Crystal & Symmetry & System & Functional & Result \\
\hline
orthorhombic Nb$_2$WTiO$_8$(010) surface & Cmmm, no. 65 & 3.4 Å thin film & DFT-PBEsol & calculated E$_g$ 0.00 eV \\
orthorhombic Cs$_3$Na$_2$SnP$_3$ & Cmce, no. 64 & 300 K & r2SCAN+rVV10 & intragrain lattice thermal conductivity along a for a grain size of 100 nm 0.76 W/m·K; κ$_L$ along b in a single 100 nm grain 0.85 W/m·K; grain-interior phonon thermal conductivity parallel to c at 100 nm grain size 0.51 W/m·K \\
tetragonal Sr$_2$Cu$_3$O$_4$Br$_2$ & I4/mmm, no. 139 & - & PBEsol+U & high-frequency dielectric constant 5.12; ε$_{ion}$ 5.00; refractive index 2.26; double refraction 0.526; sub-bandgap reflectance 0.150; electronic polarisability 27.2 Å³ per formula unit \\
tetragonal Mg$_8$Sb & I4/mmm, no. 139 & - & DFT (r2SCAN) & average partial charge on magnesium by Bader partitioning 0.35 e; average partial charge on antimony by Bader partitioning -2.78 e \\